| Crystal | Space group | Functional | Remark | Result |
|---|---|---|---|---|
| LaAsO3 | P21/m | r²SCAN | - | cell volume 141.9 Å³; number of formula units Z 2 |
| Ta$_2$NbN$_3$ | Imm2, No. 44 | MACE-MPA-0 (machine-learned potential) | - | cell volume (Z = 4) 272.5 Å³; volume per atom 11.35 Å³ |
| C$_2$H$_4$FNS | P-1, No. 2 | rev-vdW-DF2 | - | unit-cell volume 199.7 Å³; number of formula units Z 2 |
| TaV$_7$ | I4/mmm, No. 139 | r²SCAN | - | cell volume (Z = 2) 222.4 Å³; volume per atom 13.90 Å³ |
| SiGe | P3m1 | GGA-PBEsol | - | cell volume V 806.7 Å³; number of formula units Z 19 |
| SrRh$_2$ | P6$_3$/mmc, No. 194 | r²SCAN | - | unit cell volume 227.3 Å³; number of formula units Z 4; volume per atom 18.94 Å³ |
| ordered Mo$_{0.25}$W$_{0.75}$O$_3$ | Pm, No. 6 | GGA-PBEsol | - | unit-cell volume (16 atoms) 222.8 Å³ |
| Y$_4$RuNi | I422, No. 97 | HSE03 | - | unit cell volume 290.2 Å³; number of atoms in the cell 12 |
| KLaSn$_2$O$_6$ | P4/mmm, No. 123 | GGA-PBE | - | unit cell volume 141.2 Å³; number of formula units Z 1 |
| Cs$_2$AgF$_3$ | Immm, No. 71 | r²SCAN | - | cell volume V 267.1 Å³; number of atoms in the cell 12; volume per atom 22.26 Å³ |
| CsYNiF6 | F-43m | r2SCAN+U | - | unit cell volume (Z = 4) 609.1 Å³; volume per atom 16.92 Å³ |
| cubic perovskite SrNbO3 | Pm-3m | GGA-PBEsol | - | conventional cell volume (5 atoms) 64.87 Å³ |
| HfSc$_3$Zn$_2$Al$_6$ | R3m, No. 160 | r²SCAN | - | conventional cell volume (hexagonal axes) 624.1 Å³; number of atoms in the cell 36; volume per atom 17.34 Å³ |
| Ta$_2$HfMoP$_4$ | P3m1, No. 156 | r²SCAN | - | volume of the unit cell 127.6 Å³; number of formula units Z 1 |
| Ru$_2$PdNi$_3$GeSi$_2$ | Amm2, No. 38 | PET-OMat-S (machine-learned potential) | - | unit cell volume (18 atoms) 228.2 Å³ |
| scheelite-type potassium metaperiodate | - | r²SCAN | - | unit cell volume (24 atoms) 411.8 Å³; volume per atom 17.16 Å³ |
| CrRh$_3$ | Pm-3m, No. 221 | r²SCAN | doubtful | volume of the unit cell (Z = 1) 54.52 Å³ |
| Ti3Nb3Bi2 | R32 | GGA-PBEsol | - | cell volume V (hexagonal axes) 440.1 Å³; number of atoms in the cell 24 |
| Ba$_2$PdPtGa$_6$ | R-3m, No. 166 | r²SCAN | - | conventional cell volume (hexagonal axes, Z = 3) 672.3 Å³ |
| GeSi$_7$ | Cm, No. 8 | MACE-MPA-0 (machine-learned potential) | - | volume of the unit cell 332.2 Å³; number of formula units Z 2 |
| Ti$_3$CoAu | Cmcm, No. 63 | r²SCAN | - | conventional cell volume 310.4 Å³; number of atoms in the cell 20 |
| Cu$_2$BrCl | I-42d, No. 122 | r²SCAN | - | conventional cell volume 333.6 Å³; number of formula units Z 4 |
| CsAuSe2 | P4/mbm | r2SCAN+rVV10 | - | volume of the conventional unit cell (8 atoms) 252.6 Å³ |
| NaPbSnH | P3m1, No. 156 | r²SCAN | - | conventional cell volume (4 atoms) 104.0 Å³ |
| Sr$_2$Au$_{10}$AlGa | P-4m2, No. 115 | PET-OMat-S (machine-learned potential) | - | unit-cell volume 283.9 Å³; number of formula units Z 1 |
| Ni2CuAl | I-4m2 | BEEF-vdW | - | unit-cell volume (Z = 2) 94.97 Å³ |
| PbSnSb$_2$ | R3m, No. 160 | PBE+D3(BJ) | - | unit cell volume (hexagonal axes, 12 atoms) 480.1 Å³ |
| HfZn$_2$Ga | P4/mmm, No. 123 | GGA-PBEsol | - | unit cell volume (Z = 1) 62.88 Å³ |
| NaSO$_3$F·H$_2$O | P2$_1$, No. 4 | r2SCAN+rVV10 | - | cell volume (18 atoms) 212.2 Å³ |
| AuAl$_3$As$_2$Se$_2$ | P-4m2, No. 115 | PBEsol+U | - | volume of the conventional unit cell 187.4 Å³; number of atoms in the cell 8 |
| ScPtSi | Pnma, No. 62 | r²SCAN | - | volume of the conventional unit cell (Z = 4) 198.8 Å³ |
| CdHgZn2S4 | I-4 | LDA | - | unit cell volume 342.4 Å³; number of atoms in the cell 16 |